Simulation summary

La2Mg4NiCu (No. 38) by r²SCAN -> energy above hull (E_hull) 0.0 meV/atom, E_coh per atom 3.10 eV atom⁻¹, N(EF) 0.46 per eV per atom, unrenormalized Sommerfeld coefficient γ0 8.64 mJ/(mol K²), volumetric mass density 4.52 g/cm^3
Y4Mg3Pd (P4/mmm) by r²SCAN -> energy above hull (E_hull) 27 meV/atom, E_coh per atom 3.51 eV atom⁻¹, N(EF) 0.71 per eV per atom, unrenormalized Sommerfeld coefficient γ0 13.44 mJ/(mol K²), volumetric mass density 4.29 g/cm^3
TeSe (I4/m) by r2SCAN+rVV10 -> energy above hull (E_hull) 134 meV/atom, E_coh per atom 2.48 eV atom⁻¹, N(EF) 0.39 per eV per atom, unrenormalized Sommerfeld coefficient γ0 1.86 mJ/(mol K²), volumetric mass density 5.80 g/cm^3, formation energy per atom including spin-orbit coupling 0.116 eV atom⁻¹
NiV (No. 221) by PBEsol+DMFT -> electronic specific heat coefficient Cel/T 18.384 mJ/(mol K²)